First-principles data

1. Mo2RuCu (space group P4mm): r2SCAN lattice parameter along the a axis 3.182 angstrom, unit cell dimension c 5.610 angstrom, density 10.43 g/cm³, mean nearest-neighbour (NN) spacing 2.627 angstrom
2. ordered GaTe₀.₅Se₀.₅ (space group P3m1): PBE+D3(BJ) lattice parameter along the a axis 3.937 angstrom, unit cell dimension c 16.16 angstrom